Simulation summary

formula	symmetry	theory	result
argyrodite (Ag₈GeS₆)	-	r2SCAN	unit cell volume (60 atoms) 1208 Å³
Ca₂TlIO₆	R3, No. 146	GAM	cell volume V (hexagonal axes) 485.0 Å³; number of atoms in the cell 30